DFT results

cubic Zr3GaC (Pm-3m, cubic) / PBEsol / cell volume V: 88.77 Å³ / number of atoms in the cell: 5 / volume per atom: 17.75 Å³
orthorhombic Al4NAs2P (Pmm2, orthorhombic) / r2SCAN / cell volume V: 146.8 Å³ / number of atoms in the cell: 8 / volume per atom: 18.35 Å³
In2Ga3As4Sb (Cm) / PET-OMAD-S (machine-learned potential) / cell volume V: 519.2 Å³ / number of atoms in the cell: 20
LiCdPSe4 (I-4) / MACE-MPA-0 (machine-learned potential) / cell volume V: 397.2 Å³ / number of formula units Z: 2 / volume per atom: 28.37 Å³